{"compound": "bismuth indium sulfide Bi3In5S12", "space_group": "#12", "system": "positive charge carriers (holes)", "method": "r²SCAN + SOC", "Seebeck coefficient (1e+18 cm⁻³ doping, 300 K) [μV K⁻¹]": 613, "Seebeck coefficient (1e+19 cm⁻³ doping, 300 K) [μV K⁻¹]": 416, "Seebeck coefficient (1e+20 cm⁻³ doping, 300 K) [μV K⁻¹]": 224, "Seebeck coefficient (1e+21 cm⁻³ doping, 300 K) [μV K⁻¹]": 54}